Computed values

(SCl3)(SO3Cl) (P-1); r²SCAN+D4; volume of the unit cell 375.1 Å³; number of atoms in the cell 18
VO (vanadium(II) oxide) (Pbcm, no. 57); r²SCAN+U; volume of the conventional unit cell 79.84 Å³; number of formula units Z 4